Simulation summary

Formula, Space group, Functional, Enthalpy of formation [eV atom⁻¹]
hexagonal FeCr4Ti9, "P63/mmc, #194", DFT (r2SCAN), 0.1
cubic Rb3SF, "Pm-3m, #221", DFT (PBEsol), -1.6